Calculated properties

r²SCAN+U run on A-site-ordered perovskite Mn4Cu3DyO12 finished: mean Bader effective charge QB of Dy = 2.22 e, mean Bader effective charge QB of Cu = 1.22 e, mean Bader effective charge QB of Mn = 1.98 e, mean Bader effective charge QB of O = -1.15 e
r²SCAN run on Ti4AlSb (C2/m) finished: mean Bader effective charge QB of Ti = 0.55 e, mean Bader effective charge QB of Al = -0.72 e, mean Bader effective charge QB of Sb = -1.50 e
r²SCAN+rVV10 run on Th2TlCs3Te6 (C2/m, #12) finished: mean Bader effective charge QB of Cs = 0.76 e, mean Bader effective charge QB of Tl = 0.45 e, mean Bader effective charge QB of Th = 2.05 e, mean Bader effective charge QB of Te = -1.14 e
r²SCAN run on ordered Zr0.5Ti0.5Pd3 (P4/mmm, #123) finished: mean Bader effective charge QB of Zr = 1.81 e, mean Bader effective charge QB of Ti = 1.56 e, mean Bader effective charge QB of Pd = -0.56 e
r²SCAN run on Al4PdIrCa2 (Amm2, #38) finished: mean Bader effective charge QB of Ca = 1.38 e, mean Bader effective charge QB of Ir = -4.28 e, mean Bader effective charge QB of Pd = -3.10 e, mean Bader effective charge QB of Al = 1.16 e
r²SCAN+rVV10 run on As2S3 (C2/m) finished: mean Bader effective charge QB of As = 0.88 e, mean Bader effective charge QB of S = -0.59 e
r²SCAN+U run on Ce4UO10 (I4/m) finished: mean Bader effective charge QB of Ce = 2.38 e, mean Bader effective charge QB of U = 2.87 e, mean Bader effective charge QB of O = -1.24 e
r²SCAN run on Pd8Nb2As (Immm, #71) finished: mean Bader effective charge QB of Nb = 1.50 e, mean Bader effective charge QB of Pd = -0.40 e, mean Bader effective charge QB of As = 0.18 e
r²SCAN run on ordered Mg0.5Zn0.5Mn2S4 (C2/m, #12) finished: mean Bader effective charge QB of Mg = 1.70 e, mean Bader effective charge QB of Zn = 1.04 e, mean Bader effective charge QB of Mn = 1.33 e, mean Bader effective charge QB of S = -1.01 e
r²SCAN+rVV10 run on InTl2NaI4 (P2/m, #10) finished: mean Bader effective charge QB of Na = 0.87 e, mean Bader effective charge QB of Tl = 0.58 e, mean Bader effective charge QB of In = 0.62 e, mean Bader effective charge QB of I = -0.67 e
r²SCAN+rVV10 run on BaTe3 (Pmm2, #25) finished: mean Bader effective charge QB of Ba = 1.44 e, mean Bader effective charge QB of Te = -0.48 e
r²SCAN run on Pt6Sr2BAs (I4mm, #107) finished: mean Bader effective charge QB of Sr = 1.43 e, mean Bader effective charge QB of Pt = -0.57 e, mean Bader effective charge QB of B = 0.39 e, mean Bader effective charge QB of As = 0.19 e
r²SCAN run on Tb11In6Ge4 (I4/mmm) finished: mean Bader effective charge QB of Tb = 1.41 e, mean Bader effective charge QB of In = -1.24 e, mean Bader effective charge QB of Ge = -2.01 e
r²SCAN run on HfK2Ge2O7 (C2/c, #15) finished: mean Bader effective charge QB of K = 0.86 e, mean Bader effective charge QB of Hf = 2.79 e, mean Bader effective charge QB of Ge = 2.47 e, mean Bader effective charge QB of O = -1.35 e
r²SCAN+rVV10 run on BaSb2S4 (Cc, #9) finished: mean Bader effective charge QB of Ba = 1.52 e, mean Bader effective charge QB of Sb = 1.26 e, mean Bader effective charge QB of S = -1.01 e
r²SCAN run on Ni2Mn (Pnma, #62) finished: mean Bader effective charge QB of Mn = 0.62 e, mean Bader effective charge QB of Ni = -0.31 e
r²SCAN run on Ru2AcSi2 (I4/mmm, #139) finished: mean Bader effective charge QB of Ac = 1.74 e, mean Bader effective charge QB of Ru = -1.04 e, mean Bader effective charge QB of Si = 0.17 e
r²SCAN run on Y2ZnSi2 (C2/m) finished: mean Bader effective charge QB of Y = 1.58 e, mean Bader effective charge QB of Zn = -0.65 e, mean Bader effective charge QB of Si = -1.26 e
r²SCAN run on Al8Au5La2Si2 (Cmmm, #65) finished: mean Bader effective charge QB of La = 1.54 e, mean Bader effective charge QB of Au = -3.26 e, mean Bader effective charge QB of Al = 1.80 e, mean Bader effective charge QB of Si = -0.59 e
r²SCAN run on Mg8GaSn2 (C2/m) finished: mean Bader effective charge QB of Mg = 1.27 e, mean Bader effective charge QB of Ga = -3.73 e, mean Bader effective charge QB of Sn = -3.19 e
r²SCAN run on YAuPb (F-43m) finished: mean Bader effective charge QB of Y = 1.76 e, mean Bader effective charge QB of Au = -1.44 e, mean Bader effective charge QB of Pb = -0.32 e
r²SCAN run on Pd5CaAs2 (Immm, #71) finished: mean Bader effective charge QB of Ca = 1.47 e, mean Bader effective charge QB of Pd = -0.24 e, mean Bader effective charge QB of As = -0.14 e
r²SCAN+rVV10 run on MoW2S6 (P-6m2, #187) finished: mean Bader effective charge QB of W = 1.46 e, mean Bader effective charge QB of Mo = 1.31 e, mean Bader effective charge QB of S = -0.70 e
r²SCAN+rVV10 run on La3TeS2 (P-3m1, #164) finished: mean Bader effective charge QB of La = 1.53 e, mean Bader effective charge QB of Te = -1.39 e, mean Bader effective charge QB of S = -1.60 e
r²SCAN run on TaYN2 (R-3m, #166) finished: mean Bader effective charge QB of Y = 1.76 e, mean Bader effective charge QB of Ta = 2.07 e, mean Bader effective charge QB of N = -1.92 e
r²SCAN+rVV10 run on LaNa2RbBr6 (R3, #146) finished: mean Bader effective charge QB of Rb = 0.86 e, mean Bader effective charge QB of Na = 0.88 e, mean Bader effective charge QB of La = 2.03 e, mean Bader effective charge QB of Br = -0.77 e
r²SCAN run on Al4Pt4Pd5 (I4/m, #87) finished: mean Bader effective charge QB of Pd = -0.78 e, mean Bader effective charge QB of Pt = -1.13 e, mean Bader effective charge QB of Al = 2.10 e
r²SCAN run on SnGa4Ag3Ca2 (P-4m2, #115) finished: mean Bader effective charge QB of Ca = 1.43 e, mean Bader effective charge QB of Ag = -0.70 e, mean Bader effective charge QB of Ga = -0.15 e, mean Bader effective charge QB of Sn = -0.17 e
r²SCAN run on La3FeC3 (Cmcm) finished: mean Bader effective charge QB of La = 1.47 e, mean Bader effective charge QB of Fe = 0.41 e, mean Bader effective charge QB of C = -1.61 e
r²SCAN+rVV10 run on C17H16O3 (Pc, #7) finished: mean Bader effective charge QB of C = 0.15 e, mean Bader effective charge QB of H = 0.05 e, mean Bader effective charge QB of O = -1.15 e
r²SCAN run on Tl2CdP2O7 (C2/c) finished: mean Bader effective charge QB of Tl = 0.82 e, mean Bader effective charge QB of Cd = 1.49 e, mean Bader effective charge QB of P = 3.85 e, mean Bader effective charge QB of O = -1.55 e
r²SCAN run on Sc3SbPO (P21/m, #11) finished: mean Bader effective charge QB of Sc = 1.71 e, mean Bader effective charge QB of Sb = -1.79 e, mean Bader effective charge QB of P = -1.95 e, mean Bader effective charge QB of O = -1.39 e